Computed values

According to r²SCAN+rVV10, monoclinic SeI$_2$Br$_6$ (C2/c) has a unit cell volume (36 atoms) of 1289 Å³. At the DFT (r2SCAN) level, tetragonal InAsS$_4$ (I-4) shows a unit cell volume (12 atoms) of 316.0 Å³. At the vdW-DF2 level, orthorhombic In$_4$IrCa (Pmma) shows a unit cell volume of 315.7 Å³ and a number of formula units Z of 2. According to DFT (r2SCAN), rhombohedral Ga$_2$NiLa (R-3m) has a unit cell volume (hexagonal axes) of 240.1 Å³ and a number of formula units Z of 3. According to SevenNet-l3i5 (machine-learned potential), tetragonal Ir$_2$Ti$_2$Ca (I4/mmm) has a unit cell volume of 198.1 Å³ and a number of formula units Z of 2. At the DFT-LDA level, rhombohedral AlYO$_3$ (R32) shows a unit cell volume (hexagonal axes) of 331.5 Å³ and a number of formula units Z of 6. According to DFT (PBE), CsKHfTe3 (Cmcm) has a unit cell volume of 1196 Å³ and a number of atoms in the cell of 24. According to DFT (PBEsol), cubic InCuNiCo (F-43m) has a unit cell volume of 205.1 Å³ and a number of atoms in the cell of 16. At the DFT (r2SCAN) level, Ca6Ag2AuN (P21/c) shows a unit cell volume of 534.8 Å³, a number of formula units Z of 2 and a volume per atom of 26.74 Å³. At the PET-OMat-S+D3(BJ) (machine-learned potential) level, Sc6Ga2AlInN10 (Amm2) shows a unit cell volume of 434.8 Å³, a number of atoms in the cell of 40 and a volume per atom of 10.87 Å³. According to r²SCAN+rVV10, monoclinic LuCa$_2$I$_6$ (P2/m) has a unit cell volume of 694.4 Å³, a number of atoms in the cell of 18 and a volume per atom of 38.58 Å³. At the DFT (r2SCAN) level, rhombohedral Ni$_3$Mg$_2$P (R-3m) shows a unit cell volume (hexagonal axes) of 226.9 Å³, a number of atoms in the cell of 18 and a volume per atom of 12.60 Å³. At the DFT (PBEsol) level, monoclinic Cd$_3$O$_2$Cl$_2$ (P2$_1$/c) shows a unit cell volume of 256.8 Å³, a number of formula units Z of 2 and a volume per atom of 18.35 Å³. At the vdW-DF-cx level, RhSCl (P-3m1) shows a unit cell volume of 110.2 Å³ and a number of formula units Z of 2. According to DFT (r2SCAN), tetragonal Al$_2$CuNi (P4/mmm) has a unit cell volume (Z = 1) of 49.05 Å³. At the TM level, orthorhombic NiNb (Pmma) shows a unit cell volume (Z = 2) of 55.69 Å³ and a volume per atom of 13.92 Å³. According to r²SCAN+rVV10, triclinic InCu$_3$O$_3$ (P-1) has a unit cell volume (14 atoms) of 170.5 Å³. At the DFT (r2SCAN) level, 3C-SiC (F-43m) shows a unit cell volume (Z = 4) of 82.64 Å³. At the DFT (r2SCAN) level, orthorhombic ScKSiO$_4$ (Pnma) shows a unit cell volume of 364.0 Å³ and a number of atoms in the cell of 28. According to hybrid DFT (HSE06), rhombohedral AlIn$_3$YN$_5$ (R3m) has a unit cell volume (hexagonal axes) of 448.9 Å³ and a number of formula units Z of 3. According to DFT (PBE), orthorhombic Ag$_5$SbTe$_4$ (Cmc2$_1$) has a unit cell volume (Z = 4) of 1132 Å³. At the MACE-MPA-0 (machine-learned potential) level, tetragonal Cu$_2$NiTi (P4/nmm) shows a unit cell volume (8 atoms) of 102.9 Å³ and a volume per atom of 12.86 Å³. According to DFT (r2SCAN), trigonal IrAgTeO$_6$ (P-31c) has a unit cell volume (18 atoms) of 231.8 Å³. According to DFT (r2SCAN), tetragonal AlCr$_2$ (I4/mmm) has a unit cell volume (Z = 2) of 80.22 Å³ and a volume per atom of 13.37 Å³.